Calculated properties

Q: What does BEEF-vdW give for Mn3CuIn4 (I4/mmm) (remark: not the ground state)?
A: The mean atomic volume is 18 A^3/atom.

Q: What does r2SCAN meta-GGA give for Ca3Au5 (P-62m) (remark: metallic, and in good metals electrons carry most of the heat)?
A: The Pugh ratio (K/G) is 2.56, the longitudinal acoustic velocity is 3.20 km/s, the transverse wave speed cT is 1.62 km/s, the average sound velocity is 1.82 km/s, the θD is 191 K and the minimum lattice contribution to the thermal conductivity is 0.45 W/m·K.

In experiments on CaO (Fm-3m), the band gap is 6.9 eV (direct, optical).
Task: estimate the G₀W₀@r²SCAN result for rock salt burnt lime (structure relaxed at the r²SCAN level).
Answer: calculated band-gap energy 6.7 eV

Task: estimate the r2SCAN meta-GGA result for a substitutionally disordered alloy of B0.969Fe0.031As (F-43m).
Answer: mixing energy per atom (ΔE_mix) 32.0 meV per atom, interaction parameter Ω 2.113 eV per shared site, net spin magnetic moment per atom 0.02 μB/atom, crystal density 5.23 g cm⁻³ and departure of the cell volume from Vegard's law (positive if larger) -0.3 %